Simulation summary

r2SCAN meta-GGA predicts that Ni6InAs in P4/mmm (remark: the magnetic order is undecided) has a total magnetic moment per formula unit of 0.31 Bohr magnetons.
TM gives tetragonal Mn2Au3 in No. 139 (remark: other calculations of this phase find no net moment) a magnetic moment per formula unit of 8.14 μB.
r2SCAN+U predicts that MnAs3O9 in C2221 has a net magnetic moment of 0.00 μB per formula unit.
optB88-vdW gives orthorhombic KVHFCl2 in No. 47 (remark: another spin order may be lower) a net moment of 2.00 μB/formula unit.
r2SCAN meta-GGA predicts that Be2UN2 in P-3m1 (remark: the magnetic order is undecided) has a magnetic moment of 1.92 μB per formula unit.
r2SCAN meta-GGA gives monoclinic Li2CuF4 in No. 14 (remark: other calculations of this phase find no net moment) a magnetic moment of 1.00 μB/formula unit.
HSE06 hybrid DFT predicts that chalcopyrite silver gallium disulfide in No. 122 has a net magnetic moment of 0.00 μB/formula unit.
r2SCAN+rVV10 gives monoclinic Na12Cd6Te11 in No. 8 a total spin moment of 0.00 μB/formula unit.
r2SCAN meta-GGA gives PbAs3 in C2/m a total spin moment per formula unit of 0.00 μB.
PBEsol+SOC gives rhombohedral Ba2CoAu in No. 160 (remark: another spin order may be lower) a magnetic moment of 0.79 μB per formula unit.
HSE06 hybrid DFT gives orthorhombic BaBiO(BO3) in No. 62 a total spin moment per formula unit of 0.00 μB.
r2SCAN meta-GGA gives rhombohedral Na4Sn5Bi3 in No. 160 a magnetic moment of 0.00 μB/formula unit.
r2SCAN meta-GGA predicts that orthorhombic Cu2ZnGe2 in No. 65 has a net magnetic moment of 0.00 μB/formula unit.
r2SCAN meta-GGA predicts that trigonal BaSrAsI in No. 164 has a net magnetic moment of 0.00 μB per formula unit.
HSE06 hybrid DFT predicts that triclinic Rh4Co6NiRu in No. 2 (remark: another spin order may be lower) has a magnetic moment of 19.77 μB per formula unit.
r2SCAN meta-GGA predicts that cubic Y2RuIn in No. 225 has a magnetic moment per formula unit of 0.00 μB.
r2SCAN+rVV10 gives trigonal Ga2SiAsSe2 in No. 156 a total magnetic moment per formula unit of 0.00 μB.
r2SCAN meta-GGA predicts that C14 Laves phase Li2Ca has a magnetic moment per formula unit of 0.00 μB.
r2SCAN+U gives trigonal BaInNpBr6 in No. 163 a total magnetic moment per formula unit of 4.00 μB.
r2SCAN+rVV10 predicts that monoclinic Ag2CdSnSe3S in No. 8 has a net magnetic moment of 0.00 μB per formula unit.
rSCAN predicts that cubic TiFe3N in No. 221 (remark: doubtful; another spin order may be lower) has a total spin moment of 5.09 μB/formula unit.
r2SCAN meta-GGA predicts that monoclinic EuV2O6 in No. 12 has a net magnetic moment of 7.00 μB per formula unit.
r2SCAN meta-GGA predicts that tetragonal HfMn4P2 in No. 136 has a magnetic moment per formula unit of 0.00 μB.
r2SCAN meta-GGA gives tetragonal TiGeAs in No. 129 a magnetic moment per formula unit of 0.00 μB.
r2SCAN meta-GGA predicts that tetragonal Mn4FeIr in No. 123 has a total spin moment of 5.8 μB/formula unit.
HSE06 hybrid DFT gives tetragonal PrNiSi in No. 129 (remark: another spin order may be lower) a magnetic moment of 2.47 μB/formula unit.
DFT (PBE) gives tetragonal CaCuN in No. 131 a magnetic moment of 0.00 μB/formula unit.
HSE06 hybrid DFT gives orthorhombic MgCdCo2O4 in No. 65 (remark: another spin order may be lower) a magnetic moment per formula unit of 6.0 μB.
r2SCAN+U gives CeMn2SnO6 in R3 a net magnetic moment of 0.00 μB/formula unit.
r2SCAN meta-GGA predicts that orthorhombic Na5AmO4 in No. 71 has a total magnetic moment of 6.0 μB/formula unit.
r2SCAN meta-GGA predicts that monoclinic K2NaHgF6 in No. 14 has a magnetic moment of 1.0 μB/formula unit.
r2SCAN meta-GGA gives cubic La12Co6Zn in No. 204 a magnetic moment of 0.88 μB/formula unit.